Calculated properties

Formula  Case  Theory  Remark  Result
amorphous SnO2  O vacancy  HSE06  this method failed its lab check; a learned potential made the glass; only 2 of 6 sites gave a value  standard deviation over sites of the transition level above valence band (0/-2) 0.23 eV
a-Si40N40O20  gallium at the silicon position (Ga(Si))  HSE06  this method failed its lab check in oxides; a learned potential made the glass; the carrier often lies away from the defect  standard deviation over sites of the transition level above valence band (0/-1) 0.30 eV; standard deviation over sites of the transition level above valence band (-1/-2) 0.52 eV
a-O60La20Al20  silver interstitial defect (Ag(i))  HSE06  this method failed its lab check; a learned potential made the glass  standard deviation over sites of the transition level above valence band (+2/+1) 0.37 eV; standard deviation over sites of the transition level above valence band (+1/0) 0.34 eV; standard deviation over sites of the transition level above valence band (0/-1) 0.22 eV; standard deviation over sites of the transition level above valence band (+1/-1) 0.25 eV
amorphous Sc2O3  Yb on Sc's site  HSE06  this method failed its lab check; a learned potential made the glass; the carrier often lies away from the defect  standard deviation over sites of the transition level above valence band (+1/0) 0.17 eV
a-O45.45Hf18.18Si18.18N18.18  carbon at the oxygen position (C(O))  HSE06  this method failed its lab check in oxides; a learned potential made the glass  standard deviation over sites of the transition level above valence band (0/-2) 0.09 eV; standard deviation over sites of the transition level above valence band (+2/-1) 0.18 eV; standard deviation over sites of the transition level above valence band (+1/-2) 0.09 eV
a-O66.67Si33.33  vanadium at the silicon position  HSE06  this method failed its lab check; a learned potential made the glass; HSE06 spreads holes too much in silica  standard deviation over sites of the transition level above valence band (+1/0) 0.08 eV; standard deviation over sites of the transition level above valence band (0/-1) 0.14 eV
a-O62.5Al25Si12.5  carbon at the silicon position (C(Si))  HSE06  this method failed its lab check; a learned potential made the glass; HSE06 spreads holes too much in silica; the carrier often lies away from the defect  standard deviation over sites of the transition level above valence band (+1/0) 0.26 eV
a-O66.67Hf16.67Si16.67  indium at the silicon position (In(Si))  HSE06  this method failed its lab check; a learned potential made the glass  standard deviation over sites of the transition level above valence band (0/-1) 0.41 eV; standard deviation over sites of the transition level above valence band (-1/-2) 0.69 eV; standard deviation over sites of the transition level above valence band (-2/-3) 0.52 eV; standard deviation over sites of the transition level above valence band (-1/-3) 0.57 eV
a-O62.5Al25Hf12.5  cobalt interstitial defect (Co(i))  HSE06  this method failed its lab check; a learned potential made the glass; often metastable  standard deviation over sites of the transition level above valence band (+4/+3) 0.29 eV
amorphous ZrSiO4  Fe on Si's site  HSE06  this method failed its lab check; a learned potential made the glass  standard deviation over sites of the transition level above valence band (0/-1) 0.31 eV; standard deviation over sites of the transition level above valence band (-1/-2) 0.34 eV
a-O60In40  chlorine interstitial defect (Cl(i))  HSE06  this method failed its lab check; a learned potential made the glass  standard deviation over sites of the transition level above valence band (+1/0) 0.51 eV; standard deviation over sites of the transition level above valence band (0/-1) 0.28 eV; standard deviation over sites of the transition level above valence band (+1/-1) 0.37 eV
amorphous La2Hf2O7  Mg on La's site  HSE06  this method failed its lab check; a learned potential made the glass  standard deviation over sites of the transition level above valence band (0/-1) 0.26 eV
a-O66.67Hf33.33  gold at the hafnium position (Au(Hf))  HSE06  this method failed its lab check; a learned potential made the glass  standard deviation over sites of the transition level above valence band (0/-1) 0.24 eV; standard deviation over sites of the transition level above valence band (-1/-2) 0.34 eV; standard deviation over sites of the transition level above valence band (-2/-3) 0.38 eV; standard deviation over sites of the transition level above valence band (-1/-3) 0.35 eV
a-O63.64Zr18.18Al18.18  yttrium at the zirconium position (Y(Zr))  HSE06  this method failed its lab check; a learned potential made the glass; the carrier often lies away from the defect  standard deviation over sites of the transition level above valence band (0/-1) 0.22 eV
a-Al42.86O42.86N14.29  carbon at the aluminum position (C(Al))  HSE06  this method failed its lab check in oxides; a learned potential made the glass  standard deviation over sites of the transition level above valence band (+1/0) 0.66 eV; standard deviation over sites of the transition level above valence band (0/-1) 0.87 eV; standard deviation over sites of the transition level above valence band (+1/-1) 0.76 eV
amorphous ZrO2  C on O's site  HSE06  this method failed its lab check; a learned potential made the glass  standard deviation over sites of the transition level above valence band (+2/-2) 0.18 eV